formula & symmetry & theory & result & experimental value \\
\hline
ZnGeN$_{2}$ (zinc germanium nitride) & I-42d & PBE0 & computed smallest direct gap 3.674 eV & ZnGeN2 (Pna21): band gap = 3.2 eV \\
CdHg$_{2}$ZnS$_{4}$ & Cm & r2SCAN & volume 24.1 Å³ per atom & - \\